According to HISS, Zr₂MgIn (I4/mmm, #139) has a theoretical band gap of 0.00 eV.

According to HSE06 hybrid DFT, K4U3O8(AsO4)2 (P21/c) has a theoretical band gap of 4.00 eV.

At the r2SCAN+D3(BJ) level, zinc blende beryllium sulfide (+2% [110] uniaxial strain, lateral dimensions fixed) shows a theoretical band gap of 3.49 eV. Experiment gives unstrained BeS (F-43m) a band gap of 5.5 eV.

According to GW (G0W0 from HSE06), NaAlGeO₄ (I4̄, #82) (fixed NaGaGeO₄ cell) has a theoretical band gap of 7.63 eV.